Simulation summary

Within r²SCAN, Zn$_3$WN$_4$ in P-43m is found to have a net moment per formula unit of 0.00 μB.
Within r²SCAN, Ta2Rh3Ge in P63/mmc (remark: the magnetic order is undecided) is found to have a net magnetic moment of 0.00 μB/formula unit.
Within GGA-PBEsol, CoNiAgCu in Pmm2 (remark: another spin order may be lower) is found to have a net moment per formula unit of 2.04 μB.
BiOAt in R-3m was studied in r2SCAN+rVV10, where its total magnetic moment per formula unit equals 0.00 μB.
Within r²SCAN, ScOF in Pca21 is found to have a total spin moment of 0.00 μB/formula unit.
Within r2SCAN+D4, TeO2 in P212121 is found to have a total magnetic moment of 0.00 μB/formula unit.
Na4CuPd3O8 in C2/m was studied in r²SCAN, where its total spin moment equals 0.00 μB per formula unit.
Within HSE, Ca$_2$SnTcO$_6$ in P2$_1$/c is found to have a net magnetisation of 0.00 μB per formula unit.
YCu$_2$ in Imma was studied in r²SCAN, where its magnetic moment equals 0.00 μB/formula unit.
CsFeF$_6$ in R-3m was studied in LDA+U (remark: another spin order may be lower), where its magnetic moment equals 3.00 μB/formula unit.
Within GGA-PBEsol, siderite (FeCO$_3$) (remark: other calculations of this phase find no net moment) is found to have a total magnetic moment per formula unit of 4.0 μB.
Within r²SCAN, PdPt$_3$S$_4$ in Fmmm is found to have a net magnetic moment of 0.00 μB/formula unit.
VMoSe$_4$ in P2$_1$/m was studied in rev-vdW-DF2 (remark: another spin order may be lower), where its net magnetisation equals 0.54 μB per formula unit.
Within HSE, Ba$_2$NaRuO$_6$ in Fm-3m (remark: another spin order may be lower) is found to have a total magnetic moment of 1.0 μB/formula unit.
CaMgNi4 in F-43m was studied in r²SCAN, where its net moment equals 1.38 μB/formula unit.
Within rev-vdW-DF2, SrIF in R-3m is found to have a magnetic moment of 0.00 μB per formula unit.
Within GGA-PBE, YRuGe in P4/nmm is found to have a total magnetization per formula unit of 0.00 μ_B.
Within r2SCANh, Ba14PbBi6In6UO42 in R-3 is found to have a magnetic moment per formula unit of 0.00 μB.
MnSb$_2$ in Pnnm was studied in GGA-PBEsol (remark: other calculations of this phase find no net moment), where its magnetic moment equals 1.03 μB per formula unit.
UAsSe in P4/nmm was studied in r²SCAN, where its net magnetic moment equals 2.63 μB per formula unit.
Ta3AlC2 in R3m was studied in r²SCAN, where its magnetic moment equals 0.00 μB per formula unit.
CsAuZn in P4/nmm was studied in r²SCAN, where its net magnetic moment equals 0.00 μB per formula unit.
Within r²SCAN, BiThUN$_2$ in P4/nmm (remark: the magnetic order is undecided) is found to have a magnetic moment per formula unit of 1.69 μB.
Cs$_{13}$Fe$_2$O$_5$ in P2 was studied in r²SCAN, where its total magnetic moment per formula unit equals 0.2 μB.